| Crystal | Space group | Method | Result |
|---|---|---|---|
| rhombohedral yttrium lutetium scandium oxide YLu$_2$ScO$_6$ | R3 | r2SCAN meta-GGA | cell volume (hexagonal axes) 427.8 Å³; number of formula units Z 3 |
| Ag4Cd2SnGeS8 | Pm | PET-OMAD-S (machine-learned potential) | cell volume 368.0 Å³; number of formula units Z 1; volume per atom 23.00 Å³ |
| 75R-silicon carbide | - | PET-OMAD-S (machine-learned potential) | unit-cell volume (hexagonal axes) 1553 Å³; number of formula units Z 75 |
| monoclinic molybdenum bismuth sulfide MoBi$_2$S | C2/m | r2SCAN+rVV10 | conventional cell volume 407.2 Å³; number of atoms in the cell 16; volume per atom 25.45 Å³ |
| spinel Y$_2$CdS$_4$ | Fd$\bar{3}$m | DFT (PBE) | volume of the conventional unit cell 1439 Å³; number of atoms in the cell 56 |
| rhombohedral InGa$_4$As$_2$P$_3$ | R3m | r2SCAN+SOC | unit cell volume (hexagonal axes) 669.4 Å³; number of formula units Z 3; volume per atom 22.31 Å³ |
| rhombohedral MgNiInRhO$_6$ | R3 | r2SCAN meta-GGA | cell volume V (hexagonal axes) 313.5 Å³; number of atoms in the cell 30 |
| tetragonal Cs$_2$ZnSiO$_4$ | I$\bar{4}$ | r2SCAN meta-GGA | unit cell volume (16 atoms) 273.1 Å³ |
| rhombohedral lithium thallium indium fluoride Li$_2$TlInF$_6$ | R$\bar{3}$ | r2SCAN meta-GGA | unit cell volume (hexagonal axes, Z = 3) 448.8 Å³ |
| orthorhombic zirconium iridium silicide ZrIr$_2$Si | Cmcm | r2SCAN meta-GGA | volume of the conventional unit cell 248.8 Å³; number of formula units Z 4 |
| tetragonal calcium lanthanum tin nitride CaLa$_2$SnN | P4/mmm | r2SCAN+rVV10 | conventional cell volume (Z = 1) 126.9 Å³ |
| trigonal PtCu$_2$ intermetallic | P$\bar{3}$m1 | DFT (PBE) | cell volume V (Z = 1) 40.32 Å³; volume per atom 13.44 Å³ |
| Ga2Al3As5 | C2 | PET-OMAD-S (machine-learned potential) | volume of the unit cell 457.0 Å³; number of formula units Z 2 |
| monoclinic HgMoO$_4$ (mercury(II) molybdate) | C2/c | r2SCAN+D3(BJ)-ATM | cell volume (24 atoms) 327.2 Å³ |
| triclinic cadmium zinc mercury selenide Cd$_4$ZnHgSe$_6$ | P1 | revPBE0 | cell volume V 342.5 Å³; number of atoms in the cell 12 |
| trigonal strontium calcium magnesium nitride Sr$_2$CaMg$_6$N$_6$ | P$\bar{3}$1m | DFT (PBEsol) | cell volume (15 atoms) 208.1 Å³ |